{"compound": "PKU-5 (Al4B6O15)", "system": "B on Al's site, site 3a at 0 0 0, in the growth that favours it most", "method": "r2SCAN with HSE06 band edges", "energy of formation for net charge 0 with the electron chemical potential at the VBM [eV]": 2.31, "energy of formation for net charge -1 with the electron chemical potential at the VBM [eV]": 8.22, "energy of formation for net charge -2 with the electron chemical potential at the VBM [eV]": 14.89}
{"compound": "2H-MoS2", "space_group": "P63/mmc", "system": "N on S's site, in the growth that favours it most", "method": "r2SCAN+rVV10 with HSE06 band edges", "remark": "The perfect crystal gains by a distortion that a defect or a carrier set off in another calculation, so it is probably unstable at 0 K, and these numbers are for the undistorted form", "energy of formation for net charge 0 with the electron chemical potential at the VBM [eV]": 1.65, "energy of formation for net charge -1 with the electron chemical potential at the VBM [eV]": 1.80}